Computed values

Formula, Space group, Method, Remark, Compression modulus [GPa]
orthorhombic Lu2Mn3NiSi4, No. 21, r2SCAN, doubtful, 127